Simulation summary

| formula | space group | theory | formation energy [eV/atom] | experiment |
|---|---|---|---|---|
| wurtzite beryllium oxide | P6_3mc | r2SCAN | -2.98 | formation enthalpy -610.9 kJ/mol (hexagonal, 293 K) |
| AlSbO3 | R-3 | r²SCAN+D4 | -2.41 | - |
| Al2SiO2N2 | Pm | r2SCAN | -2.23 | - |
| Fe3Ge | Pm-3m | PBE | -0.09 | - |
| manganese tungstate | I4_1md | r2SCAN | -2.21 | MnWO4 (monoclinic, P2/c): formation enthalpy -1305 kJ/mol (298 K) |
| Zr2SiSb3 | P-4m2 | PBE | -0.57 | - |
| AgMgAlF6 | Pmma | r2SCAN | -3.24 | - |
| ordered ScGa0.5Al0.5 | Amm2 | r2SCAN | -0.55 | - |
| BaCuP | P6_3/mmc | r²SCAN+rVV10 | -0.90 | - |
| CsHSe | P4/nmm | r2SCAN | -0.85 | CsHSe (Pm-3m): formation enthalpy -36.7 kcal/mol (298 K) |
| LiCuBe | Imma | PBE | -0.03 | - |
| CaCrCl4 | I4/mcm | r²SCAN+U+rVV10 | -2.01 | - |
| WRe | Pm-3m | r2SCAN | 0.07 | - |
| MoTiC2 | R-3m | PBEsol | -0.53 | - |
| ThCoIr2Si2 | Cmmm | r2SCAN | -0.89 | - |
| LiHfF5 | I-4 | r2SCAN | -3.82 | - |
| AsOBr | Pbcm | r²SCAN+rVV10 | -0.89 | - |
| CsInPo2 | I4/mcm | r²SCAN+rVV10 | -0.75 | - |
| Nb2BeGe2 | P4/mbm | r2SCAN | -0.12 | - |
| TlCo(SO4)2 | C2/m | r2SCAN | -1.37 | - |
| LiCdInS2 | P3m1 | HSE06 | -0.75 | - |
| cesium tetraiodomercurate | I4/mmm | r2SCAN | -1.16 | - |
| TiAgAl2 | I-4m2 | PBE | -0.17 | - |
| Y2Rh3Ge5 | Ibam | r2SCAN | -0.84 | - |